- MnNbO4 in P2/c: r2SCAN+U electron effective mass 1.50 m_e
- Al4P3As in P-4m2: rSCAN electron effective mass 0.31 m_e
- S4Se4SiSn3 in P2/m, no. 10, ε_biax = -0.75% in the (100) plane: HLE17 electron effective mass 0.47 m_e
- CaLa2ZrO6 in R3: DFT (r2SCAN) (remark: doubtful) electron effective mass 1.45 m_e
- Mg2Mn2S3Se in C2/m, no. 12: DFT (PBEsol) (remark: doubtful) electron effective mass 1.16 m_e
- AgBa4Li3Sb4 in Imm2, no. 44: DFT-LDA (remark: doubtful) electron effective mass 0.32 m_e
- AgFO in P-1, no. 2: DFT (r2SCAN) electron effective mass 2.70 m_e
- AuNa3Te2 in I4132, no. 214, lattice parameters set to Ag3AuTe2 values: DFT (PBEsol) electron effective mass 0.43 m_e
- BaSrAuAs in F-43m: r2SCAN+rVV10 electron effective mass 0.17 m_e
- columbite-type zinc metavanadate: DFT (r2SCAN) electron effective mass 4.70 m_e
- Br4ORbV in C2, no. 5: SOGGA (remark: doubtful) electron effective mass 2.48 m_e
- CsO4RuTl in I-4, no. 82: r2SCAN+rVV10 electron effective mass 9.90 m_e
- CdPb3SeTe3 in Amm2, no. 38: BLYP (remark: doubtful: it relaxed to a cell whose proportions differ from the given one's by over 8%) electron effective mass 0.24 m_e
- FrO3Pa in Pm-3m, no. 221: DFT (r2SCAN) electron effective mass 16.00 m_e
- CdF7TlZr in Cmcm, no. 63: DFT (r2SCAN) electron effective mass 1.00 m_e
- PoSTh in Pnma, no. 62: r2SCAN+rVV10 electron effective mass 0.89 m_e